Simulation summary

According to r²SCAN, the HfMnSi(101) surface (Pnma) (remark: on (101), with the saddle 0.32 eV below the gas) has a DFT-r2SCAN reaction barrier for H$_{2}$ dissociation starting from the free molecule and clean surface of 0 eV.